Simulation summary

Compound & Symmetry & System & Method & Seebeck coefficient at 300 K (doping 1e+18 per cm³) [μV/K] & Seebeck coefficient at 300 K (doping 1e+19 per cm³) [μV/K] & Seebeck coefficient at 300 K (doping 1e+20 per cm³) [μV/K] & Seebeck coefficient at 300 K (doping 1e+21 per cm³) [μV/K] \\
\hline
TiGa5Y3O14 & P321 & holes & HSE06 with spin–orbit coupling & 667 & 468 & 271 & 83 \\
SnCd2SiP4 & I-4 & electrons as charge carriers & HSE06 with spin–orbit coupling & -258 & -109 & -76 & -41 \\